Computed values

| Crystal | Symmetry | System | Theory | Static refractive index in the independent-particle approximation | Long-wavelength birefringence in the independent-particle approximation |
|---|---|---|---|---|---|
| orthorhombic BrCl10Cs4ISb2 | Cmmm, #65 | gap: HSE06, wavelength: 1550, thickness: 500 | r²SCAN with independent particles and HSE06's gap, at long wavelengths | 2.23 | 0.429 |
| Zn2SnS2Cl4 | P-4m2 | gap: HSE06, wavelength: 299, thickness: 500 | r²SCAN+rVV10 with independent particles and HSE06's gap, at long wavelengths | 1.99 | 0.015 |